Calculated properties

WTaIr metallic glass (atomic ratio W:Ta:Ir = 54:38:8); r²SCAN (remark: a learned potential made the glass; some cells are partly ordered; this method failed its lab check); total thermal conductivity λ at T = 600 K 11.0 W m-1 K-1
TiTaCu metallic glass (atomic ratio Ti:Ta:Cu = 55:30:15); r²SCAN (remark: a learned potential made the glass; some cells are partly ordered; this method failed its lab check); total thermal conductivity λ at T = 100 K 1.95 W m-1 K-1; total thermal conductivity λ at T = 150 K 2.78 W m-1 K-1; total thermal conductivity λ at T = 200 K 3.56 W m-1 K-1; total thermal conductivity λ at T = 250 K 4.33 W m-1 K-1; total thermal conductivity λ at T = 400 K 6.62 W m-1 K-1; total thermal conductivity λ at T = 500 K 8.18 W m-1 K-1
MoZnAlB metallic glass (atomic ratio Mo:Zn:Al:B = 44:18:12:26); r²SCAN (remark: a learned potential made the glass; this method failed its lab check); total thermal conductivity λ at T = 600 K 8.49 W m-1 K-1
NiSiP metallic glass (atomic ratio Ni:Si:P = 66:27:7); r²SCAN (remark: a learned potential made the glass; some cells are partly ordered; this method failed its lab check); total thermal conductivity λ at T = 100 K 2.11 W m-1 K-1; total thermal conductivity λ at T = 150 K 3.01 W m-1 K-1; total thermal conductivity λ at T = 200 K 3.84 W m-1 K-1; total thermal conductivity λ at T = 250 K 4.64 W m-1 K-1; total thermal conductivity λ at T = 400 K 7.00 W m-1 K-1; total thermal conductivity λ at T = 500 K 8.55 W m-1 K-1